{"compound": "manganese platinum silicide (Mn₃Pt₁₂Si)", "space_group": "P4/mmm", "method": "DFT (r2SCAN)", "E_above_hull [meV/atom]": 71, "cohesive energy [eV atom⁻¹]": 5.62, "D(EF) [per eV per atom]": 0.70, "band value of the electronic specific heat coefficient [mJ/(mol K²)]": 26.2, "ρ_calc [g/cm^3]": 17.7, "ΔEf with SOC [eV atom⁻¹]": -0.442}
{"compound": "intermetallic Ni₄Pt₅Zn", "space_group": "P4/mmm", "method": "DFT (r2SCAN)", "E_above_hull [meV/atom]": 13, "cohesive energy [eV atom⁻¹]": 5.07, "D(EF) [per eV per atom]": 0.81, "band value of the electronic specific heat coefficient [mJ/(mol K²)]": 19.1, "ρ_calc [g/cm^3]": 15.88, "ΔEf with SOC [eV atom⁻¹]": -0.205}
{"compound": "intermetallic Hf₃Zr₃MnBi₂", "space_group": "P6̄2m", "method": "DFT (r2SCAN)", "E_above_hull [meV/atom]": 0.0, "cohesive energy [eV atom⁻¹]": 5.20, "D(EF) [per eV per atom]": 0.46, "band value of the electronic specific heat coefficient [mJ/(mol K²)]": 9.72, "ρ_calc [g/cm^3]": 10.64, "ΔEf with SOC [eV atom⁻¹]": -0.298}
{"compound": "BaYCu2Ge2", "space_group": "P-3m1", "method": "DFT (r2SCAN)", "E_above_hull [meV/atom]": 15, "cohesive energy [eV atom⁻¹]": 4.22, "D(EF) [per eV per atom]": 0.46, "band value of the electronic specific heat coefficient [mJ/(mol K²)]": 6.48, "ρ_calc [g/cm^3]": 6.22}
{"compound": "PaH₂Te", "space_group": "Pmmn", "method": "DFT (r2SCAN)", "E_above_hull [meV/atom]": 0.0, "cohesive energy [eV atom⁻¹]": 4.08, "D(EF) [per eV per atom]": 0.09, "band value of the electronic specific heat coefficient [mJ/(mol K²)]": 0.84, "ρ_calc [g/cm^3]": 9.61, "ΔEf with SOC [eV atom⁻¹]": -0.754}
{"compound": "Mn2Pd3Ga", "space_group": "Cmmm", "method": "DFT (r2SCAN)", "E_above_hull [meV/atom]": 26, "cohesive energy [eV atom⁻¹]": 4.16, "D(EF) [per eV per atom]": 0.36, "band value of the electronic specific heat coefficient [mJ/(mol K²)]": 5.10, "ρ_calc [g/cm^3]": 9.40}
{"compound": "Ti5WCo4", "space_group": "P4/mmm", "method": "DFT (r2SCAN)", "E_above_hull [meV/atom]": 39, "cohesive energy [eV atom⁻¹]": 5.33, "D(EF) [per eV per atom]": 0.64, "band value of the electronic specific heat coefficient [mJ/(mol K²)]": 15.1, "ρ_calc [g/cm^3]": 7.87, "ΔEf with SOC [eV atom⁻¹]": -0.296}
{"compound": "molybdenum chromium nitride (MoCr₃N)", "space_group": "Pm3̄m", "method": "DFT (r2SCAN)", "E_above_hull [meV/atom]": 319, "cohesive energy [eV atom⁻¹]": 4.20, "D(EF) [per eV per atom]": 0.48, "band value of the electronic specific heat coefficient [mJ/(mol K²)]": 5.70, "ρ_calc [g/cm^3]": 7.61}
{"compound": "Pt8Al2Sb", "space_group": "C2/m", "method": "DFT (r2SCAN)", "E_above_hull [meV/atom]": 98, "cohesive energy [eV atom⁻¹]": 5.55, "D(EF) [per eV per atom]": 0.46, "band value of the electronic specific heat coefficient [mJ/(mol K²)]": 11.9, "ρ_calc [g/cm^3]": 16.67, "ΔEf with SOC [eV atom⁻¹]": -0.491}
{"compound": "intermetallic La₂Co", "space_group": "Pnma", "method": "DFT (r2SCAN)", "E_above_hull [meV/atom]": 30, "cohesive energy [eV atom⁻¹]": 4.23, "D(EF) [per eV per atom]": 0.84, "band value of the electronic specific heat coefficient [mJ/(mol K²)]": 5.94, "ρ_calc [g/cm^3]": 7.03}
{"compound": "barium indium gallium germanide (Ba₂In₄Ga₃Ge)", "space_group": "P4̄m2", "method": "DFT (r2SCAN)", "E_above_hull [meV/atom]": 40, "cohesive energy [eV atom⁻¹]": 3.07, "D(EF) [per eV per atom]": 0.22, "band value of the electronic specific heat coefficient [mJ/(mol K²)]": 5.1, "ρ_calc [g/cm^3]": 6.37}
{"compound": "Ag₇O₈(NO₃)", "space_group": "Fmm2", "method": "DFT (r2SCAN)", "E_above_hull [meV/atom]": 2, "cohesive energy [eV atom⁻¹]": 3.13, "D(EF) [per eV per atom]": 0.40, "band value of the electronic specific heat coefficient [mJ/(mol K²)]": 17.9, "ρ_calc [g/cm^3]": 6.50}